Hf2TeO6 (P2_1/c) by r2SCAN+rVV10 => cell volume (36 atoms) 437.8 Å³
Hg2SrF6 (I4/mmm) by r2SCAN => cell volume V 267.5 Å³, number of formula units Z 2, volume per atom 14.86 Å³
Sn3WO8 (Immm) by PBEsol => unit cell volume (Z = 2) 295.4 Å³
AgTlI2 (I4/mcm) by r2SCAN+rVV10 => volume of the conventional unit cell (16 atoms) 526.7 Å³
Ba2FrF5 (I4/mmm) by r2SCAN+SOC => cell volume (Z = 2) 359.7 Å³
Y5TeS5 (C2/m) by r2SCAN => unit-cell volume (22 atoms) 541.4 Å³
Ti5Al4MgN10 (P3m1) by r2SCAN => volume of the conventional unit cell 198.6 Å³, number of formula units Z 1
V3WO8 (P2/m) by PBEsol => cell volume V 121.1 Å³, number of formula units Z 1, volume per atom 10.09 Å³
ordered AlP0.5As0.5 (Cm) by MACE-MPA-0 (machine-learned potential) => cell volume 351.0 Å³, number of atoms in the cell 16
Nb6VAu (Cmmm) by r2SCAN => unit cell volume (Z = 2) 276.6 Å³
Sc4GaN5 (I4/m) by PET-OMat-S (machine-learned potential) => volume of the unit cell 225.1 Å³, number of formula units Z 2
Ir8Re (I4/mmm) by PET-OMat-S (machine-learned potential) => volume of the conventional unit cell 262.0 Å³, number of atoms in the cell 18
GaIn4NAs4 (Imm2) by PBEsol => unit-cell volume (Z = 2) 480.4 Å³, volume per atom 24.02 Å³
GaAl2InBAs5 (Cm) by PBEsol => cell volume 431.9 Å³, number of formula units Z 2
VTi2O5 (C2/c) by r2SCAN+U => cell volume (Z = 4) 342.4 Å³
hcp cadmium by PET-OMat-S (machine-learned potential) (remark: doubtful: it relaxed to a cell whose proportions differ from the given one's by over 8%) => cell volume V 45.32 Å³, number of atoms in the cell 2, volume per atom 22.66 Å³
aluminium oxychloride (Pmmn) by MACE-MPA-0 (a learned potential that was trained on PBE), at its own relaxed structure and not DFT's => unit cell volume (6 atoms) 104.8 Å³
RuFrF6 (R-3m) by r2SCAN+rVV10 => cell volume V (hexagonal axes) 442.1 Å³, number of atoms in the cell 24, volume per atom 18.42 Å³
antimony selenobromide (Cmc2_1) by rVV10 => unit cell volume 367.3 Å³, number of atoms in the cell 12
Ni16V6Si7 (Fm-3m) by r2SCAN => unit-cell volume (116 atoms) 1329 Å³
ordered VSe0.25Te1.75 (P3m1) by rev-vdW-DF2 => conventional cell volume 293.5 Å³, number of atoms in the cell 12, volume per atom 24.46 Å³
TiNiAl2 (P4/mmm) by r2SCAN+rVV10 => unit-cell volume 54.92 Å³, number of atoms in the cell 4
SrN2 (I4/mmm) by r2SCAN => unit-cell volume 92.52 Å³, number of atoms in the cell 6
CsRbCl2F2 (I4mm) by r2SCAN => cell volume (12 atoms) 322.8 Å³
Ga5P2As2Sb (R3m) by HSE06 => conventional cell volume (hexagonal axes, 30 atoms) 690.6 Å³, volume per atom 23.02 Å³
AlRuWTi (F-43m) by optB88-vdW => cell volume (16 atoms) 239.3 Å³, volume per atom 14.96 Å³
CuAgEu2Sb2 (P-6m2) by PBEsol => cell volume (Z = 1) 145.1 Å³
Ga3Ru (P4_2/mnm) by r2SCAN => conventional cell volume (16 atoms) 281.0 Å³, volume per atom 17.56 Å³
SnSc23Se24S24 (P1) by r2SCAN => volume of the unit cell 3118 Å³, number of atoms in the cell 144
V3In3N8 (P-6) by PET-OMAD-S (machine-learned potential) => unit cell volume 206.3 Å³, number of atoms in the cell 14, volume per atom 14.73 Å³
CrGaGeS5 (P-1) by r2SCAN+rVV10 => unit cell volume 641.0 Å³, number of atoms in the cell 32
Rb2Sb2STe3 (P1) by LDA => unit cell volume 291.3 Å³, number of formula units Z 1, volume per atom 36.41 Å³